{"compound": "VInAsF6", "space_group": "P3", "system": "on the lattice of VInSbF6", "method": "DFT (LDA)", "magnetization M [μB per atom]": 0.33}
{"compound": "Sr3Ga2Al4", "space_group": "No. 187", "method": "DFT (r2SCAN)", "magnetization M [μB per atom]": 0.01}